Computed values

Crystal  Space group  System  Method  Remark  Result
Co8 Zn1  I4/mmm  -  r2SCAN  -  shear modulus 89.8 GPa; modulus of elasticity in tension 234 GPa; Poisson's ratio 0.30; ρ 8.96 g/cc; K 197 GPa; A^U 1.9
Ca3Cu2O4F2  I4/mmm  -  r2SCAN  -  shortest Cu–O distance 1.91 angstrom; shortest Ca–F distance 2.24 angstrom; shortest Ca–O distance 2.43 angstrom
Pd8 S1 Se2  C2/m  -  r2SCAN  -  imaginary dielectric function ε_2 (interband only) at 0.5 eV 64; imaginary dielectric function ε_2 (interband only) at 0.75 eV 45; imaginary dielectric function ε_2 (interband only) at 1 eV 41; imaginary dielectric function ε_2 (interband only) at 1.25 eV 29; imaginary dielectric function ε_2 (interband only) at 1.5 eV 25; imaginary dielectric function ε_2 (interband only) at 2 eV 19
Au3 Bi4 Gd3  I-43d  -  r2SCAN+rVV10  -  shear modulus 39.2 GPa; modulus of elasticity in tension 101 GPa; Poisson's ratio 0.29; ρ 12.2 g/cc; K 79.9 GPa; A^U 0.02
kyawthuite (bismuth antimonate)  -  -  r2SCAN+rVV10  -  incompressibility 111 GPa
Ag1 Pd2 Pt1  P4/mmm  -  LDA  doubtful  average DOS within approximately ±0.2 eV of the Fermi level 1.019 states/eV per atom; mean carrier speed at the Fermi energy 3.350 10⁵ m/s
Mn2CoB2  Cmmm  -  r2SCAN, harmonic  -  maximum phonon frequency (r2SCAN) 844 cm-1; lowest cell-doubling phonon frequency (r2SCAN, negative if imaginary) 140 cm-1; r2SCAN ratio of the top to the bottom of the first phonon gap (1 if gapless) 1.49; volumetric heat capacity at 298 K in the harmonic approximation (r2SCAN) 3.369 MJ/(m³·K)
germanium(IV) sulfate (Ge(SO4)2)  C2/c  electrons as charge carriers  r2SCAN with spin–orbit coupling  -  maximum S²σ/τ at 300 K 5.2 ×10¹⁰ W/(m K² s); maximum S²σ/τ at 600 K 16 ×10¹⁰ W/(m K² s); maximum S²σ/τ at 900 K 27 ×10¹⁰ W/(m K² s)
Co1 O4 Pd1  Imm2  -  HSE06  -  calculated energy gap 0.00 eV
bismuth dioxide (BiO2)  P4_2/mnm  -  r2SCAN  -  mean interband ε″ (800–2500 nm) 1.3
Im-3m Fe (110)/C2/c BeP2 (11-1) interface  -  -  r2SCAN+rVV10 with HSE06 band edges  this method failed a lab check: a barrier's change between two metals on one substrate  n-SBH 0.953 eV; p-SBH 0.595 eV
In2 Nb1 Ti3  P4/mmm  -  r2SCAN  -  average volume per atom 18.6 Å³/atom